When MnCoAl (P4/nmm) is calculated with HSE06 (remark: doubtful: the cell isn't fully relaxed; another spin order may be lower), the total magnetic moment is 5.17 μB/formula unit. We ran r2SCAN on Zn7CuO8 (P4/mmm) (remark: another spin order may be lower) and found that its total magnetic moment is 1.00 μB/formula unit.